Task: estimate the r2SCAN+rVV10 result for NaTa2Te4 in C2/m, monoclinic.
Answer: energy above hull 0.0 meV/atom, cohesive energy 4.55 eV/atom, states at Fermi level 0.37 per eV per atom, unenhanced Sommerfeld coefficient 6.16 mJ/(mol K²), density 7.92 g/cm³ and formation energy with spin-orbit coupling -0.576 eV/atom